Calculated properties

[r2SCAN] GdPd2Au in P4/mmm: ρ_calc = 12.99 g cm⁻³, signed distance to the hull of all other phases (positive above) = -13 meV/atom, energy of cohesion = 4.73 eV per atom, DOS at the Fermi level = 0.18 per eV per atom
[r²SCAN+rVV10] VTc₃O₈Cl₄ in Pm: ρ_calc = 3.20 g cm⁻³, energy of cohesion = 4.85 eV per atom, DOS at the Fermi level = 0.315 per eV per atom
[r2SCAN] vanadium indium carbide (V₅InC₄) in R-3m: ρ_calc = 6.51 g cm⁻³, signed distance to the hull of all other phases (positive above) = 81 meV/atom, energy of cohesion = 6.13 eV per atom, DOS at the Fermi level = 0.57 per eV per atom
[r²SCAN+rVV10] TlFeSe2 in Fdd2: ρ_calc = 6.31 g cm⁻³, signed distance to the hull of all other phases (positive above) = 70 meV/atom, energy of cohesion = 3.56 eV per atom
[r2SCAN] CsPbBiF6 in P3m1: ρ_calc = 6.35 g cm⁻³, signed distance to the hull of all other phases (positive above) = 47 meV/atom, energy of cohesion = 3.88 eV per atom
[r²SCAN+rVV10] Ba2Pb in Pnma: ρ_calc = 6.06 g cm⁻³, signed distance to the hull of all other phases (positive above) = -92 meV/atom, energy of cohesion = 3.27 eV per atom
[r²SCAN+rVV10] NdO(OH) in P2₁: ρ_calc = 5.94 g cm⁻³, signed distance to the hull of all other phases (positive above) = -24 meV/atom; vs experiment: NdO(OH) (monoclinic, P21/m): density 5840 kg/m³
[r²SCAN+U] Co₆Fe₃Ge₃O₁₆ in Cm: ρ_calc = 5.61 g cm⁻³, signed distance to the hull of all other phases (positive above) = 22 meV/atom
[r²SCAN+D4] NO₂ in P3₁: ρ_calc = 1.98 g cm⁻³; vs experiment: NO2 (solid, Im-3): density 1.979 g/cm³ (78 K)
[r²SCAN+D4] S4I in P2/c: ρ_calc = 2.75 g cm⁻³, signed distance to the hull of all other phases (positive above) = 15 meV/atom
[r2SCAN] Ta-Re compound TaRe in Pm-3m: ρ_calc = 18.84 g cm⁻³, energy of cohesion = 8.26 eV per atom, DOS at the Fermi level = 0.21 per eV per atom
[r2SCAN] sodium silver lutetium fluoride (NaAgLuF₅) in Pmc2₁: ρ_calc = 6.43 g cm⁻³, signed distance to the hull of all other phases (positive above) = 62 meV/atom, energy of cohesion = 4.77 eV per atom
[r²SCAN+rVV10] lithium yttrium cadmium telluride (Li₂Y₂CdTe₅) in P3m1: ρ_calc = 5.27 g cm⁻³, signed distance to the hull of all other phases (positive above) = 23 meV/atom, energy of cohesion = 3.88 eV per atom
[r2SCAN] barium manganese palladium antimonide (Ba₂Mn₂PdSb₄) in P4mm: ρ_calc = 6.41 g cm⁻³, energy of cohesion = 3.54 eV per atom, DOS at the Fermi level = 0.351 per eV per atom
[r2SCAN] Sm-Pd-Cd compound SmPdCd in P-62m: ρ_calc = 9.16 g cm⁻³, signed distance to the hull of all other phases (positive above) = -11 meV/atom, DOS at the Fermi level = 0.66 per eV per atom
[r²SCAN+rVV10] arsenopyrite-type FeAsTe: ρ_calc = 8.04 g cm⁻³, signed distance to the hull of all other phases (positive above) = 114 meV/atom, energy of cohesion = 3.54 eV per atom, DOS at the Fermi level = 0.03 per eV per atom; vs experiment: density 7.98 g/cm³ (arsenopyrite type, 298 K, X-ray density)
[r2SCAN] lanthanum rhodium germanide (LaRh₂Ge₇) in Cmcm: ρ_calc = 7.14 g cm⁻³, signed distance to the hull of all other phases (positive above) = 130 meV/atom, energy of cohesion = 4.58 eV per atom, DOS at the Fermi level = 0.32 per eV per atom
[r2SCAN] manganese cobalt arsenide (MnCo₂As) in I-4: ρ_calc = 7.99 g cm⁻³, signed distance to the hull of all other phases (positive above) = 188 meV/atom, energy of cohesion = 3.95 eV per atom, DOS at the Fermi level = 0.30 per eV per atom
[PBE] rock-salt SrO in Fm-3m: ρ_calc = 4.91 g cm⁻³, signed distance to the hull of all other phases (positive above) = -1314 meV/atom, energy of cohesion = 5.09 eV per atom; vs experiment: density 5.009 g/cm³ (298 K), cohesive energy 240 kcal/mol, or 5.2 eV per atom
[r²SCAN+rVV10] cubic K₂Sn₂O₃: ρ_calc = 4.26 g cm⁻³, signed distance to the hull of all other phases (positive above) = -50 meV/atom, energy of cohesion = 4.11 eV per atom; vs experiment: K2Sn2O3 (rhombohedral, R-3m): density 3.98 g/cm³
[r²SCAN+rVV10] TlLaO2 in R-3m: ρ_calc = 8.22 g cm⁻³, signed distance to the hull of all other phases (positive above) = 116 meV/atom, energy of cohesion = 5.55 eV per atom
[r2SCAN] rubidium cadmium fluoride (RbCdF₃) in R-3: ρ_calc = 4.45 g cm⁻³, energy of cohesion = 3.55 eV per atom; vs experiment: RbCdF3 (perovskite (cubic), Pm-3m): density 4.971 g/cm³ (298 K, X-ray)
[PBE] rubidium copper fluoride (RbCuF₄) in P4/mbm: ρ_calc = 4.00 g cm⁻³, signed distance to the hull of all other phases (positive above) = 23 meV/atom, energy of cohesion = 3.41 eV per atom
[r2SCAN] YPb3 in Pm-3m: ρ_calc = 10.28 g cm⁻³, signed distance to the hull of all other phases (positive above) = 17 meV/atom, energy of cohesion = 3.51 eV per atom, DOS at the Fermi level = 0.656 per eV per atom